{"formula": "C12H12CoN10O2S2", "sg": "P21/c", "xc": "r2SCAN+rVV10", "average net Bader charge per Co atom [e]": 1.44, "average net Bader charge per C atom [e]": 0.71, "average net Bader charge per O atom [e]": -1.24, "average net Bader charge per N atom [e]": -1.14, "average net Bader charge per H atom [e]": 0.30, "average net Bader charge per S atom [e]": 0.16}
{"formula": "FeNi7B4", "sg": "Cmm2", "case": "+4.5% shear strain between [001] and [010]", "xc": "PET-OMat-S (machine-learned potential)", "energy relative to the unstrained structure [meV/atom]": 5.146, "stress in shear [GPa]": 4.272}
{"formula": "Mo2AlC", "sg": "R3m", "xc": "r2SCAN", "principal EFG component V_zz at the Al site [×10²¹ V/m²]": -4.07, "Al-site field-gradient asymmetry parameter": 0.00, "magnitude of the Al quadrupole coupling constant [MHz]": 14.4, "highest Al NQR frequency [MHz]": 4.33, "principal EFG component V_zz at the C site [×10²¹ V/m²]": -0.03}
{"formula": "Mo2NbTiN4", "sg": "P-3m1, #164", "xc": "MACE-MPA-0 (machine-learned potential)", "C44 [GPa]": 94.90, "isotropic Poisson ratio (VRH)": 0.331, "polycrystalline longitudinal elastic wave velocity v_l [km/s]": 7.858, "polycrystalline transverse sound velocity [km/s]": 3.954, "Debye temperature from elastic constants [K]": 609.6}